DFT results

intermetallic Mg2Mn2Ti [#139] was studied in PBEsol (remark: doubtful), where its frequency of the lowest Γ-point optical mode (negative values denote imaginary frequencies) equals 136.3 cm⁻¹.
infinite-layer LaNiO2 (-2.4% biaxial strain in the (001) plane) was studied in LDA (remark: without LO-TO splitting), where its highest Γ-point phonon frequency equals 652 cm⁻¹.